Calculated properties

At the r2SCAN level, the Mg-Ni-Rh-In compound MgNiRh₄In₂ (P4/mmm, tetragonal) shows a real part of the dielectric constant at a wavelength of 633 nm of -3.5 and a dielectric loss factor ε″ at 633 nm wavelength of 24. According to r2SCAN, the Rh-Sn compound RhSn₄ (Ccce, orthorhombic) has a real part of the dielectric constant at a wavelength of 633 nm of 0.83 and a dielectric loss factor ε″ at 633 nm wavelength of 34. According to r2SCAN, the Sc-Au-Ga compound Sc₃Au₂Ga₄ (C2/m, monoclinic) has a real part of the dielectric constant at a wavelength of 633 nm of 1.3 and a dielectric loss factor ε″ at 633 nm wavelength of 19. At the r2SCAN level, the Cu-In-Ga compound CuIn₂Ga₈ (P4/mmm, tetragonal) shows a real part of the dielectric constant at a wavelength of 633 nm of -39 and a dielectric loss factor ε″ at 633 nm wavelength of 23. According to r2SCAN, the scandium indium carbide Sc₆In₂C (Fm3̄m, cubic) has a real part of the dielectric constant at a wavelength of 633 nm of -1.8 and a dielectric loss factor ε″ at 633 nm wavelength of 17. At the r2SCAN level, the platinum indium silicide Pt₇InSi₂ (I4/mmm, tetragonal) shows a real part of the dielectric constant at a wavelength of 633 nm of -4.1 and a dielectric loss factor ε″ at 633 nm wavelength of 25. According to r2SCAN, Pd8AgBi2 (Immm) has a real part of the dielectric constant at a wavelength of 633 nm of -11 and a dielectric loss factor ε″ at 633 nm wavelength of 20. At the r2SCAN level, beta-MgPd3 (Pm-3m) shows a real part of the dielectric constant at a wavelength of 633 nm of -4.8 and a dielectric loss factor ε″ at 633 nm wavelength of 16. At the r2SCAN level, the La-Pd compound La₂Pd (Pnma, orthorhombic) shows a real part of the dielectric constant at a wavelength of 633 nm of -7.9 and a dielectric loss factor ε″ at 633 nm wavelength of 17. At the r2SCAN level, the radium yttrium iridium oxide Ra₂YIrO₆ (Fm3̄m, cubic) shows a real part of the dielectric constant at a wavelength of 633 nm of 6.0 and a dielectric loss factor ε″ at 633 nm wavelength of 0.91. According to r2SCAN, the Sr-Sc-Au-Ga compound Sr₂ScAu₄Ga₃ (P4̄m2, tetragonal) has a real part of the dielectric constant at a wavelength of 633 nm of -9.8 and a dielectric loss factor ε″ at 633 nm wavelength of 16. At the r2SCAN level, the barium palladium zinc germanide Ba₂PdZn₃Ge₄ (P4̄m2, tetragonal) shows a real part of the dielectric constant at a wavelength of 633 nm of 2.7 and a dielectric loss factor ε″ at 633 nm wavelength of 13. At the r2SCAN level, the V-Fe compound V₃Fe₅ (Cmmm, orthorhombic) shows a real part of the dielectric constant at a wavelength of 633 nm of 6.4 and a dielectric loss factor ε″ at 633 nm wavelength of 21. According to r2SCAN, the Sr-Y-In compound Sr₅YIn₆ (Immm, orthorhombic) has a real part of the dielectric constant at a wavelength of 633 nm of -6.7 and a dielectric loss factor ε″ at 633 nm wavelength of 17. At the r2SCAN level, face-centered cubic Pa shows a real part of the dielectric constant at a wavelength of 633 nm of -17 and a dielectric loss factor ε″ at 633 nm wavelength of 39. According to r2SCAN, the Sc-Ni-Ru compound Sc₈Ni₂Ru (C2/m, monoclinic) has a real part of the dielectric constant at a wavelength of 633 nm of 4.3 and a dielectric loss factor ε″ at 633 nm wavelength of 19.